Q: What does HSE06, as a correction to r2SCAN+rVV10 give for the (0001) face of CaBi4O9 in P-3?
A: The surface ionisation energy by HSE06 is 7.78 eV and the surface electron affinity by HSE06 at the most stable face is 7.27 eV.

Task: estimate the HSE06, as a correction to r2SCAN+rVV10 result for the (010) face of CsTbZnSe3 in Cmcm (remark: 4f levels left out).
Answer: surface ionisation energy by HSE06 3.39 eV and surface electron affinity by HSE06 at the most stable face 0.41 eV